CrRh3 (Pm-3m) (+1% biaxial strain in the (001) plane) was studied in DFT (LDA), where its electronic density of states near the Fermi level (within about 0.2 eV) equals 0.909 states/eV per atom, its average Fermi velocity equals 4.879 10⁵ m/s, its near-E_F spin polarization equals 39.76 %, its largest local spin magnetic moment μ_spin equals 1.389 Bohr magnetons, its magnetocrystalline anisotropy energy (MAE, easy axis positive) equals -0.005 meV atom⁻¹ and its MAE density (easy axis if positive) equals -0.065 MJ/m³. Within r2SCAN+SOC, ScNb3 (P63/mmc) is found to have an electronic density of states near the Fermi level (within about 0.2 eV) of 1.111 states/eV per atom. The (001) surface of TiTa2Ge3Si3 (C2) (6.7 Å film) was studied in DFT (LDA), where its electronic density of states near the Fermi level (within about 0.2 eV) equals 0.935 states/eV per atom. rocksalt gallium telluride (Fm-3m) (P = 2 GPa) was studied in v2-sregTM, where its electronic density of states near the Fermi level (within about 0.2 eV) equals 0.395 states/eV per atom and its average Fermi velocity equals 11.38 10⁵ m/s. TaRh2Al (P4/mmm) (constrained to the WRh2Al lattice) was studied in DFT (LDA), where its electronic density of states near the Fermi level (within about 0.2 eV) equals 0.453 states/eV per atom and its average Fermi velocity equals 6.533 10⁵ m/s. Within WC, 4H-Ag (P63/mmc) (-1.2% uniaxial strain along [11-20]) is found to have an electronic density of states near the Fermi level (within about 0.2 eV) of 0.279 states/eV per atom and an average Fermi velocity of 13.47 10⁵ m/s. Within DFT-HSE06, CdZn2WAs4 (I-42m) is found to have an electronic density of states near the Fermi level (within about 0.2 eV) of 0.066 states/eV per atom. Li2IrBr2Cl4 (P-1) was studied in rev-vdW-DF2, where its electronic density of states near the Fermi level (within about 0.2 eV) equals 0.791 states/eV per atom. Within DFT-PBEsol, LiGaSn (Fmmm) is found to have an electronic density of states near the Fermi level (within about 0.2 eV) of 0.320 states/eV per atom, a ħω_p (directional average) of 4.934 eV and a direction-averaged ρλ of 16.86 10⁻¹⁶ Ω m². IrPd (P4/mmm) was studied in DFT-HSE06, where its electronic density of states near the Fermi level (within about 0.2 eV) equals 0.853 states/eV per atom and its average Fermi velocity equals 5.110 10⁵ m/s. NbCo2NiSi5 (P3m1) (uniaxial [1-100] strain of +0.5%) was studied in MS1, where its electronic density of states near the Fermi level (within about 0.2 eV) equals 0.221 states/eV per atom. CrGa (Cmcm) was studied in DFT (LDA), where its electronic density of states near the Fermi level (within about 0.2 eV) equals 1.169 states/eV per atom, its average Fermi velocity equals 2.152 10⁵ m/s, its near-E_F spin polarization equals 22.06 % and its largest local spin magnetic moment μ_spin equals 0.467 Bohr magnetons. Co4Cu3Pd (P-6m2) was studied in DFT (LDA), where its electronic density of states near the Fermi level (within about 0.2 eV) equals 1.194 states/eV per atom, its near-E_F spin polarization equals -72.26 % and its largest local spin magnetic moment μ_spin equals 1.620 Bohr magnetons. Within DFT (LDA), Tl2AgSb (Amm2) is found to have an electronic density of states near the Fermi level (within about 0.2 eV) of 0.323 states/eV per atom. Within rMGGAC, RuCoAl (Cmcm) (biaxially strained by +1.6% in the (001) plane) is found to have an electronic density of states near the Fermi level (within about 0.2 eV) of 0.586 states/eV per atom, a near-E_F spin polarization of -45.63 % and a largest local spin magnetic moment μ_spin of 2.183 Bohr magnetons. Within DFT-HSE06, Pt5Zn (P4/mmm) is found to have an electronic density of states near the Fermi level (within about 0.2 eV) of 0.838 states/eV per atom.